crystal, space group, method, energy of the first bright exciton [eV]
PtS2O8, No. 12, HSE06+BSE, 2.658